Simulation summary

According to LAK, NbRu4Al3 (P4/mmm) has a conventional cell volume (Z = 1) of 114.4 Å³.

At the PBEsol level, CaNiF₆ (#148) shows a volume of the unit cell (hexagonal axes, Z = 3) of 307.3 Å³.